First-principles data

formula	space group	system	theory	remark	result
orthorhombic FeNaRb2O3	Cmme, no. 67	-	r2SCAN+U shifted to the HSE06 gap	-	n_∞ 1.79; clamped-ion dielectric permittivity ε(∞) 3.19; refractive index at 589 nm 1.83; zero-frequency electronic birefringence Δn(0) 0.014; Δn at 589 nm 0.014; Abbe no. 21
orthorhombic Nb6Ta7Te26	Ama2, no. 40	-	r2SCAN+rVV10	-	barrier height for layer gliding 0.50 meV/Å²; interlayer sliding barrier (at the harder gap if there are two) 0.50 meV/Å²
melilite-type V2ZnNa2O7(101) slab	-	terminated by O (out of 3 O) over Na, 2 O (out of 3 O) and V, from the bulk band edges	hybrid DFT (HSE06)	-	E_vac − E_VBM 8.09 eV
monoclinic PdIr5Ti6	C2/m, no. 12	-	DFT (r2SCAN)	-	log-log slope of magnetic moment versus volume 0.63; K 227 GPa
orthorhombic Co5TaTi6	Immm, no. 71	-	DFT (r2SCAN)	-	Bader partial charge averaged over Ti sites 1.22 e; Bader partial charge averaged over Ta sites -0.84 e; Bader partial charge averaged over Co sites -1.30 e
monoclinic CdCu2SiTe3S	Pc, no. 7	-	DFT (PBEsol)	-	atomic volume 25.0 Å³/atom
orthorhombic CoCrNb	Imma, no. 74	at 6 GPa	BEEF-vdW	-	density of states within about 0.2 eV of the Fermi energy 1.406 states/eV per atom
tetragonal Ca2SeH2	I4/mmm, no. 139	on the lattice of Sr2SeH2	hybrid DFT (HSE06)	-	calculated band gap 2.60 eV
monoclinic VBaF7	P21/m, no. 11	-	r2SCAN shifted to the HSE06 gap	-	n_b(589 nm) 1.74; refractive index (589 nm, nearly ⊥ bc plane) 1.74; refractive index at 589 nm at 4° to the c axis 1.76
orthorhombic Co3MgLa6	Cmc21, no. 36	-	DFT (r2SCAN)	-	plasma frequency 1.43 eV; root mean square (RMS) electron velocity on the Fermi surface 1.71 ×10⁵ m/s; λ × ρ_0 44.1 ×10⁻¹⁶ Ω m²; minimum plasma energy ħω_p 1.20 eV; plasma frequency along the direction where it is highest 1.71 eV; product of bulk resistivity and mean free path (ρ_0λ) along the optimal axis 31.9 ×10⁻¹⁶ Ω m²
Ca3Mg2Fe(CO3)6	P-1	-	r2SCAN+U	-	highest lattice vibrational frequency 1577 cm⁻¹; frequency of the highest longitudinal optical (LO) mode at the Γ point 1570 cm⁻¹; average phonon wavenumber 564 cm⁻¹; Debye temperature θ_D from the average phonon frequency 1082 K; largest phonon band gap 296 cm⁻¹; phonon zero-point energy E_ZP 104.8 meV/atom
Cu2InF6	Pnnm	-	DFT (r2SCAN)	-	shortest Cu–F distance 1.97 Å; shortest In–F distance 2.08 Å
monoclinic PuCe2Na3Te6	C2/m, no. 12	-	r2SCAN+rVV10	-	cohesive energy (E_coh) 4.06 eV per atom; theoretical density 5.67 g cm⁻³
triclinic CuC5N2H5I(121) slab	P-1, no. 2	terminated by H over I	r2SCAN+rVV10	-	position of filled surface states above the valence band edge 0.11 eV; isotropic part of the surface stress tensor (positive for tension) 0.0 N/m
rock salt ZnO	Fm-3m, no. 225	+1% uniaxial strain along [001]	hybrid DFT (HSE06)	-	lowest Γ-point phonon frequency excluding acoustic modes (imaginary reported as negative) 199.3 cm⁻¹
monoclinic Be2SrTl2F8	C2, no. 5	-	r2SCAN+rVV10	-	formation energy relative to the convex hull 0.0 meV/atom; cohesive energy (E_coh) 4.91 eV per atom; theoretical density 5.98 g cm⁻³; ΔE_f with SOC -3.228 eV per atom
trirutile-type Ta2NiO6	-	-	r2SCAN+U	-	u_rms of Ni along c at 298 K 0.061 Å; 298 K rms displacement ⟨u_⊥c²⟩^(1/2) of nickel atoms 0.069 Å; u_rms of Ta along c at 298 K 0.065 Å; 298 K rms displacement ⟨u_⊥c²⟩^(1/2) of tantalum atoms 0.083 Å; u_rms of O along c at 298 K 0.069 Å; 298 K rms displacement ⟨u_⊥c²⟩^(1/2) of oxygen atoms 0.076 Å
Tl3CrSb2Se6	C2/m	-	r2SCAN+rVV10	-	spin splitting between the valence band edges 0.26 eV; CBM offset between the two spin channels 0.24 eV
orthorhombic SrV2O9P2	Pnma, no. 62	-	r2SCAN+U	-	elastic constant C11 221 GPa; elastic constant C12 98.7 GPa; elastic constant C13 57.8 GPa; elastic constant C22 259 GPa; elastic constant C23 33.8 GPa; elastic constant C33 120 GPa
tetragonal Sn5GaMg4	P4/mmm, no. 123	-	DFT (r2SCAN)	-	DOS at the Fermi level (SOC included) 0.37 per eV per atom
hexagonal ordered Ga0.5Al0.5N	P63mc, no. 186	-	r2SCAN+D3(BJ)	-	formation energy per atom -0.95 eV per atom
tetragonal HfZnN2	I-42d, no. 122	-	DFT (r2SCAN)	signs depend on the cell's orientation	electro-optic tensor element r63 -3.45 pm/V; electro-optic tensor element r41 -3.14 pm/V
cubic Ti3NiCu2O8	P4332, no. 212	-	r2SCAN+U	-	K_0 171 GPa
triclinic AlGaCdSTeSe2	P1, no. 1	-	DFT (r2SCAN)	-	CBM effective mass 0.20 m₀